r²SCAN run on tetragonal MgHfGa2 (#123) finished: cell volume V (4 atoms) = 69.92 Å³
rev-vdW-DF2 run on rhombohedral GeBi2STe3 (#160) finished: conventional cell volume (hexagonal axes) = 636.6 Å³, number of atoms in the cell = 21, volume per atom = 30.31 Å³
r²SCAN run on rhombohedral Li3CuCl6 (#146) finished: unit-cell volume (hexagonal axes, 30 atoms) = 562.7 Å³
PET-MAD-S 1.6 (machine-learned potential) run on trigonal CsRbZrF6 (#156) finished: unit cell volume = 166.2 Å³, number of formula units Z = 1
r²SCAN run on trigonal lanthanum scandium borate finished: cell volume V (hexagonal axes) = 667.8 Å³, number of formula units Z = 3, volume per atom = 11.13 Å³
PBE run on hexagonal LiTi2B6 (#191) finished: cell volume (9 atoms) = 76.86 Å³
PET-OMat-S (machine-learned potential) run on YRe2SiC (Cmcm) finished: unit cell volume (Z = 4) = 314.3 Å³
rigid-ion Morse (force field) run on SrCa3O4 (Pm-3m) finished: unit cell volume (8 atoms) = 115.8 Å³
MACE-MPA-0 (machine-learned potential) run on α-tin (#227) finished: volume of the conventional unit cell = 286.4 Å³, number of atoms in the cell = 8, volume per atom = 35.80 Å³
r²SCAN run on tetragonal TiH (titanium monohydride) (#111) finished: cell volume = 79.52 Å³, number of formula units Z = 4
r2SCANh run on trigonal CdInGeAsSeBr2 (#156) finished: unit cell volume (Z = 1) = 202.8 Å³
r²SCAN run on Mg4ZnO5 (I4/m) finished: cell volume (20 atoms) = 188.3 Å³
MACE-MPA-0 (machine-learned potential) run on monoclinic Nb8Ni3Ru (#12) finished: unit-cell volume (Z = 2) = 383.6 Å³
LDA run on cubic In3GaO (#221) finished: conventional cell volume (Z = 1) = 103.8 Å³
r²SCAN run on orthorhombic Ba6RhAu2 (#58) finished: cell volume V = 842.6 Å³, number of formula units Z = 2, volume per atom = 46.81 Å³
PET-MAD-S 1.6 (machine-learned potential) run on Mg3S2Te (P31m) finished: unit cell volume = 311.2 Å³, number of atoms in the cell = 12, volume per atom = 25.93 Å³
LDA run on BeCdSe2 (I-42d) finished: unit-cell volume = 335.8 Å³, number of formula units Z = 4
r²SCAN run on hexagonal Fe2Ir3B (#194) finished: cell volume = 149.3 Å³, number of formula units Z = 2, volume per atom = 12.44 Å³
r²SCAN run on cubic CoScTe (#216) finished: cell volume V = 218.0 Å³, number of formula units Z = 4
r²SCAN run on rhombohedral Sn2ZrNbO6 (#160) finished: volume of the conventional unit cell (hexagonal axes) = 426.8 Å³, number of atoms in the cell = 30
PBEsol run on cubic CoPd3Si8 (#221) finished: conventional cell volume = 178.6 Å³, number of atoms in the cell = 12, volume per atom = 14.88 Å³
PBEsol run on Ba3Au4 (Immm) finished: unit-cell volume = 423.1 Å³, number of formula units Z = 2
r2SCAN+rVV10 run on monoclinic Cs4Te3Se (#10) finished: conventional cell volume = 676.2 Å³, number of formula units Z = 2
optB88-vdW run on orthorhombic YSI (#59) finished: unit cell volume = 203.9 Å³, number of formula units Z = 2
r²SCAN run on B1 hafnium carbide finished: volume of the unit cell (Z = 4) = 100.4 Å³
PBEsol run on orthorhombic In4Al2B2Sb3As5 (#38) finished: cell volume V (32 atoms) = 808.0 Å³
SevenNet-0 (machine-learned potential) run on orthorhombic Rb2CaBrClI2 (#71) finished: cell volume (Z = 2) = 580.0 Å³
PBEsol run on tetragonal ScLi2Sb (#123) finished: volume of the unit cell (4 atoms) = 77.85 Å³
r2SCAN+rVV10 run on tetragonal Ba8Bi5S (#82) finished: cell volume V (Z = 2) = 1142 Å³
HSE06+D3(BJ) run on trigonal TaWMo2S8 (#156) finished: volume of the conventional unit cell = 204.6 Å³, number of formula units Z = 1
r2SCAN+rVV10 run on hexagonal BI3 (boron triiodide) (#194) finished: volume of the conventional unit cell = 408.0 Å³, number of formula units Z = 2
r²SCAN run on tetragonal Ni8P (#139) (remark: doubtful) finished: cell volume = 187.4 Å³, number of formula units Z = 2